First-principles data

Calculations on tetragonal WCaO4 (space group I4_1/a) with r2SCAN+D3 (remark: of the electrons alone, at long wavelengths) yield a refractive index of 1.91 and a birefringence of 0.0122. As measured, it has a refractive index of 1.92 (at 430 nm) and a size of the birefringence of 0.016 (scheelite, single crystal, at 589 nm).
Calculations on cubic VAg3Te4 (space group P-43m) with r²SCAN yield a refractive index of 2.868 and a Miller ratio of 0.003 pm/V.
With r²SCAN, we obtain for BaTe4O9 (space group C2/c) (on the r2SCAN+D4 structure) (remark: of the electrons alone, at long wavelengths) a refractive index of 2.04 and a birefringence of 0.179.
With GGA-PBEsol, we obtain for double perovskite TaYSr2O6 (remark: of the electrons alone, at long wavelengths) a refractive index of 2.10 and a birefringence of 0.0121.
Calculations on spinel Cr2CdO4 (space group Fd-3m) with PBE+U (remark: of the electrons alone, at long wavelengths) yield a refractive index of 2.33 and a birefringence of 0.000.
With PBEsol+U, of the electrons alone, at long wavelengths, we obtain for orthorhombic Zr3MnRb2O2F12 (space group Imm2) a refractive index of 1.676 and a birefringence of 0.239.
Calculations on tetragonal SnCd5Li6Sb4 (space group I-4) with r2SCAN, of the electrons alone, at long wavelengths yield a refractive index of 3.804 and a birefringence of 0.069.
With r²SCAN, we obtain for weissbergite (TlSbS2) (at the r2SCAN+rVV10 geometry) (remark: of the electrons alone, at long wavelengths) a refractive index of 3.03 and a birefringence of 0.581.
Calculations on cubic Cr2ZnO4 (space group Fd-3m) with GGA-PBE (remark: of the electrons alone, at long wavelengths) yield a refractive index of 2.46 and a birefringence of 0.000.
With HSE06+D3, we obtain for CdCl2-type NiCl2 (space group R-3m) (remark: D3 may have made this false; of the electrons alone, at long wavelengths) a refractive index of 1.90 and a birefringence of 0.225.
With HSE06, on the structure from r2SCAN+U, of the electrons alone, at long wavelengths, we obtain for TaMoO4 (space group I41md) a refractive index of 2.378 and a birefringence of 0.114.